Computed values

We ran r²SCAN+rVV10 on BaHfAs2 (R-3m) and found that its unit cell volume (hexagonal axes, 12 atoms) is 315.1 Å³.